Simulation summary

## Th₂Ge(101) (space group I4/mcm), outermost layer Th, subsurface Ge
DFT (r2SCAN) results
work function φ: 2.97 eV

## Cu₃TaSe₃S (space group R3m), calculated at 300 K
DFT (r2SCAN) results
κ_lat: 5.1 W/(m K)
isotopically pure κph: 5.2 W/(m K)
lattice thermal conductivity κL for 100 nm grains: 2.6 W/(m K)
phonon thermal diffusivity Dph: 2.9 mm²/s
isochoric heat capacity Cv: 1.75 MJ/(m³ K)
heat-capacity-weighted phonon–phonon linewidth in per cent of frequency: 1.9

## SbAs₃Se₆ (space group P2₁/m), electrons
r2SCAN+SOC results
remark: The undoped crystal's own electrons and holes change the coefficient by 10 μV/K or more up to 10¹⁸ per cm³ at 600 K and up to 10¹⁹ at 900 K, and the second set's often at heavier doping and lower temperature too. Those values hang on the gap, and on giving electrons and holes the same relaxation time. r2SCAN usually makes a gap too narrow. HSE06 gives these bands a gap of 0.91 eV
maximum PF/τ at 300 K: 6.0 ×10¹⁰ W/(m K² s)
maximum PF/τ at 600 K: 11 ×10¹⁰ W/(m K² s)
maximum PF/τ at 900 K: 16 ×10¹⁰ W/(m K² s)

## RbPb₂PuCl₈ (space group Pmmm)
r2SCAN+rVV10 results
E_above_hull: 50 meV atom⁻¹
cohesive energy (E_coh): 3.69 eV/atom
ρ_calc: 4.98 g/cc
spin-orbit-corrected formation energy per atom: -1.859 eV/atom

## CsNI (space group C2/m)
r2SCAN shifted to the HSE06 gap+SOC results
n (λ = 589 nm, E nearly ⊥ bc): 1.59
RI at 589 nm (along b): 1.62
refractive index n for 589 nm light polarised at 5° to the c axis: 1.65

## C₁₀H₁₀LiNO₃ (space group C2)
r2SCAN+rVV10 results
exfoliation energy: 11.7 meV/Å²
E_exf: 8 meV atom⁻¹
monolayer ionization energy: 4.74 eV
electron affinity (EA) of a single layer: 2.37 eV

## VTc(100) (Pm3̄m)/Al₄CO₄(010) (Cmc2₁)
r2SCAN+rVV10 results
minimum atom–atom distance between film and substrate: 1.92 Å
interfacial dipole shift: -0.886 eV

## Na₂O(110) (Fm3̄m) with an Y₄C₅(010) (Pbam) overlayer
r2SCAN+rVV10 with HSE06 band edges results
remark: this method failed a lab check: a barrier's change between two metals on one substrate
n-type Schottky barrier: 0.661 eV
p-type Schottky barrier: 2.93 eV